Simulation summary

Within r²SCAN, trigonal Ti₄C₃Sb₂ in No. 164 is found to have a magnetic moment of 0.00 μB/formula unit.

tetragonal CoPt₂Sn in No. 123 was studied in PBEsol+SOC (remark: not the ground state), where its magnetic moment equals 1.08 μB/formula unit.

MnHfTa2O6 in Imm2 was studied in r²SCAN+U (remark: the magnetic order is undecided), where its magnetic moment equals 5.0 μB/formula unit.

DyNiPtO4 in P4/mmm was studied in r²SCAN+U (remark: 4f moments left out), where its magnetic moment equals 0.37 μB/formula unit.

Within r²SCAN, tetragonal BaLa₂NiO₅ in No. 140 is found to have a magnetic moment of 0.00 μB/formula unit.

Within WC, tetragonal RuTiTaO₆ in No. 102 (remark: another spin order may be lower) is found to have a magnetic moment of 1.00 μB/formula unit.

Within PBEsol+SOC, L10 CoPt in No. 123 is found to have a magnetic moment of 2.19 μB/formula unit.

Within HSE06, Ag2NiO2 in R-3m (remark: doubtful: it relaxed to a cell whose proportions differ from the given one's by over 8%; other calculations of this phase find no net moment) is found to have a magnetic moment of 1.31 μB/formula unit.

Within PBE, orthorhombic CrMnB in No. 70 is found to have a magnetic moment of 0.00 μB/formula unit.

monoclinic GeF₂·H₂O in No. 4 was studied in r²SCAN+D4, where its magnetic moment equals 0.00 μB/formula unit.

Within r²SCAN, tetragonal Sc₂SiTe in No. 141 is found to have a magnetic moment of 0.00 μB/formula unit.

cubic Ca₂₄Hf₃RuO₃₂ in No. 221 was studied in r²SCAN (remark: the magnetic order is undecided), where its magnetic moment equals 2.00 μB/formula unit.

Within r²SCAN, triclinic KNa₂CuAgAuAs₂ in No. 2 is found to have a magnetic moment of 0.00 μB/formula unit.

Within PBEsol, orthorhombic La₃HoO₄Te₂ in No. 38 (remark: 4f moments left out) is found to have a magnetic moment of 0.00 μB/formula unit.

cubic Be₂₆GeS₂₇ in No. 216 was studied in r²SCAN, where its magnetic moment equals 0.00 μB/formula unit.

B3C2N5 in P3m1 was studied in r²SCAN+rVV10, where its magnetic moment equals 0.00 μB/formula unit.

hexagonal VCo₃ in No. 194 was studied in r²SCAN0, where its magnetic moment equals 2.05 μB/formula unit.

hexagonal KEuSnF₆ in No. 174 was studied in r²SCAN+rVV10 (remark: the magnetic order is undecided), where its magnetic moment equals 6.00 μB/formula unit.

rhombohedral MnPd₃ in No. 166 was studied in BEEF-vdW (remark: another spin order may be lower), where its magnetic moment equals 4.67 μB/formula unit.

Rb2Co2O3F2 in Cm was studied in r²SCAN, where its magnetic moment equals 0.00 μB/formula unit.

Within r²SCAN, orthorhombic KCuF₅ in No. 71 is found to have a magnetic moment of 0.00 μB/formula unit.

orthorhombic ScTaNbO₂N₃ in No. 36 was studied in r²SCAN, where its magnetic moment equals 0.00 μB/formula unit.

tetragonal BaAuGe₃ in No. 107 was studied in r²SCAN, where its magnetic moment equals 0.00 μB/formula unit.

Within PBEsol+SOC, tetragonal NpMn₂Si₂ in No. 123 (remark: another spin order may be lower) is found to have a magnetic moment of 3.48 μB/formula unit.